Ni6Zn2C (Fm-3m); r²SCAN; bulk modulus B 207 GPa
CaS2C2O6H6 (R-3); HSE06+BSE; E_b^exc of the direct-exciton ground state 1.535 eV; first bright exciton energy E_X 5.821 eV; refractive index at λ = 589 nm from the Bethe–Salpeter equation 1.556
tetragonal strontium hydride chloride (P4/nmm, no. 129), valence-band holes; r2SCAN with spin–orbit coupling (remark: The holes are so heavy that they may hop rather than move in bands, which the calculation assumes); maximum PF/τ at room temperature 13 ×10¹⁰ W/(m K² s); maximum PF/τ at 600 K 20 ×10¹⁰ W/(m K² s); maximum PF/τ at 900 K 24 ×10¹⁰ W/(m K² s)
monoclinic BiLu₂Te (C2/m, no. 12); optPBE-vdW; atomic volume 29.3 Å^3/atom
rhombohedral Co₃IrZr₂ (R3̄m, no. 166); r²SCAN; μ_0M 0.51 T; Fermi-level spin polarization -20 %
orthorhombic BaCuLaSSe₂ (Cmcm, no. 63); r2SCAN+rVV10 and r2SCAN; mean longitudinal optical phonon energy 25 meV
trigonal CF₂N₂Sr₂ (P3̄m1, no. 164); r²SCAN; atomic volume 16.8 Å^3/atom
tetragonal GeInIr (P4/nmm, no. 129); r²SCAN; theoretical band gap 0.00 eV